Zr5Te3S (space group Cm, No. 8); PET-OMat-S (machine-learned potential); Voigt–Reuss–Hill shear modulus 40.47 GPa; Hill Young's modulus E_H 101.4 GPa; highest Γ-point phonon frequency of the simulation cell 277.9 cm-1; ΔE_mix vs. I4/m Zr5Te4 and I4/m Zr5S4 12.39 meV per atom; Poisson's ratio from the Hill-averaged bulk and shear moduli 0.253; aggregate compressional wave velocity V_P 4.284 km s⁻¹
beta-GaAlO3; r2SCAN meta-GGA; F_vib(50 K) 83 meV per atom; F_vib(100 K) 82 meV per atom; F_vib(200 K) 77 meV per atom; F_vib(298 K) 66 meV per atom; F_vib(600 K) -1 meV per atom; F_vib(1000 K) -143 meV per atom
Ti4VCo5 (space group P4/mmm); r2SCAN meta-GGA; intraband plasma frequency 3.78 eV; Fermi-surface rms average of v_F 3.76 ×10⁵ m/s; ρ_0λ product 13.7 ×10⁻¹⁶ Ω m²; minimum plasma frequency 3.28 eV; highest plasma frequency ω_p in any direction 4.01 eV; ρ_0λ along the best axis 12.5 ×10⁻¹⁶ Ω m²
C8H18Cl4N2O4Pt (space group P21/c, No. 14); r²SCAN+rVV10 shifted to the HSE06 gap; long-wavelength refractive index 1.74; electronic part of the relative permittivity (ε_el) 3.02; n at 589 nm 1.76; birefringence Δn at long wavelengths 0.085; Δn(589 nm) 0.094; Abbe value 38
ThCr2B6 (space group Immm, No. 71), mobile holes (h⁺); r²SCAN + spin-orbit coupling (remark: The undoped crystal's own electrons and holes change the coefficient by 10 μV/K or more up to 10²¹ per cm³ at 300 K, up to 10²¹ at 600 K and up to 10²¹ at 900 K, and the second set's often at heavier doping and lower temperature too. Those values hang on the overlap, and on giving electrons and holes the same relaxation time. r2SCAN can close a real gap); thermoelectric power (TEP) at 600 K with doping of 1e+18 per cubic centimetre 15 μV/K; thermoelectric power (TEP) at 600 K with doping of 1e+19 per cubic centimetre 15 μV/K; thermoelectric power (TEP) at 600 K with doping of 1e+20 per cubic centimetre 15 μV/K; thermoelectric power (TEP) at 600 K with doping of 1e+21 per cubic centimetre 16 μV/K
PdTeBr2 (space group P21/m); r²SCAN+D3(BJ); volume per atom 26 A^3/atom
BaAgSF (space group P4/nmm, No. 129), F vacancy (VF), defect formation energy minimized over growth conditions; r²SCAN with HSE06 band edges (remark: further charges may be stable); formation energy with the Fermi level at midgap 1.19 eV
Rh(001)/Y2Si2O7(111); r²SCAN+rVV10; interlayer distance at the interface 1.73 angstrom
SnGe4C (space group P3m1, No. 156); HSEsol (remark: without LO-TO splitting); ω_max(Γ) 647 cm-1
InCrSe3 (space group Pnma, No. 62); r²SCAN+rVV10; average Bader volume of In 20.4 Å3; average Bader volume of Cr 11.1 Å3; average Bader volume of Se 32.0 Å3
YRhTeO6 (space group P-31c); r2SCAN meta-GGA; u_rms of O along c at 298 K 0.081 angstrom; rms displacement of O perpendicular to c at 298 K 0.075 angstrom
Cu3GeSe2S2 (space group Fmm2); r2SCAN meta-GGA; average Bader volume of Cu 13.9 Å3; average Bader volume of Ge 14.9 Å3; average Bader volume of Se 26.3 Å3; average Bader volume of S 23.2 Å3
B20 FeSi; optB88-vdW; Fe spin moment 0.00 μB
CsIF6 (space group R-3, No. 148); r2SCAN meta-GGA; E_form -2.0 eV/atom
ordered FeGa0.25Al0.75 (space group Pmmm, No. 47); r2SCAN meta-GGA (remark: metallic, and in good metals electrons carry most of the heat); ratio of bulk to shear moduli (K/G) 1.74; longitudinal speed of sound 6.40 km s⁻¹; transverse wave speed c_T 3.65 km s⁻¹; Debye velocity 4.06 km s⁻¹; Debye temperature θ_D 517 K; theoretical minimum κ_L 1.4 W/mK
MgNi3B2 (space group Cccm, No. 66); r2SCAN meta-GGA; r2SCAN plasma frequency 3.28 eV; r2SCAN resistivity of a square wire of width 8 nm at 300 K 27.0 micro-ohm cm; ρ_ph(77 K) from Ziman's formula with r2SCAN 2.58 micro-ohm cm; electron transport lifetime τ_tr at 300 K (Drude model, r2SCAN) 18.6 fs; phonon-limited TCR at 300 K 0.430 % per K; ratio of the largest to the smallest principal resistivity calculated with r2SCAN 2.70